DFT results

At the r2SCAN meta-GGA level, the Y-Au-Ga compound YAu3Ga2 [C2/m] shows a bulk modulus of 107 GPa.
According to r2SCAN meta-GGA, Cu3Ti3S8 (copper titanium sulfide) [R-3m] has a bulk modulus of 95 GPa.
According to r2SCAN+rVV10, Y5Si3 (yttrium silicide) [P63/mcm] has a bulk modulus of 77 GPa.
According to r2SCAN meta-GGA, ordered Ba0.5Ca0.5AgIn [P-3m1] has a bulk modulus of 40 GPa.
According to r2SCAN+U, Cs2MnV2O6Br2 [Cmm2] has a bulk modulus of 27 GPa.
According to r2SCAN meta-GGA, CaPdSi3 (calcium palladium silicide) [I4mm] has a bulk modulus of 99 GPa.
According to r2SCAN meta-GGA, the Zr-Cu-Zn compound Zr2CuZn [P4/mmm] has a bulk modulus of 118 GPa.
At the r2SCAN+rVV10 level, SrMnGaP (strontium manganese gallium phosphide) [P4/nmm] shows a bulk modulus of 51 GPa.
At the r2SCAN meta-GGA level, CuAlCr4S8 (copper aluminum chromium sulfide) [F-43m] shows a bulk modulus of 98 GPa.
According to GGA-PBEsol, MgGeSe2 [P4/mmm] has a bulk modulus of 66 GPa.
According to r2SCAN+rVV10, C12H8Ag2FeN8 [C2/c] has a bulk modulus of 30 GPa.
At the GGA-PBEsol level, the Ti-Ru compound TiRu7 [Fmm2] shows a bulk modulus of 312 GPa.
According to r2SCAN meta-GGA, ordered Hf0.75Zr0.25N [P63/mmc] has a bulk modulus of 272 GPa.
At the r2SCAN meta-GGA level, the Ca-Th-Bi compound CaTh4Bi5 [Immm] shows a bulk modulus of 65 GPa.
At the r2SCAN meta-GGA level, the La-Mg-Ga-Al compound LaMgGa2Al2 [P-3m1] shows a bulk modulus of 68 GPa.
At the r2SCAN meta-GGA level, MgHg2CoTe4 [I-42m] shows a bulk modulus of 42 GPa.
According to r2SCAN+U+rVV10, Cu3Mg(OH)6Cl2 [P-3m1] has a bulk modulus of 51 GPa.
According to r2SCAN meta-GGA, Ti2RhN (titanium rhodium nitride) [R-3m] has a bulk modulus of 226 GPa.
According to PET-OMAD-S (machine-learned potential), the Au-Cu-In compound AuCu4In [P3m1] has a bulk modulus of 122 GPa.
At the r2SCAN meta-GGA level, Ca2GaSbO6 [P21/c] shows a bulk modulus of 175 GPa.
At the PET-OMat-S (machine-learned potential) level, Cu2CrScO4 (copper chromium scandium oxide) [C2/m] shows a bulk modulus of 144 GPa.
According to PET-MAD-S 1.6 (machine-learned potential), the Ta-Pt-Ag compound Ta2PtAg3 [R-3m] has a bulk modulus of 184 GPa.
According to r2SCAN meta-GGA, MgMn6As4 (magnesium manganese arsenide) [P-6m2] has a bulk modulus of 66 GPa.
At the r2SCAN meta-GGA level, Ag6Zn5Al [Cmmm] shows a bulk modulus of 109 GPa.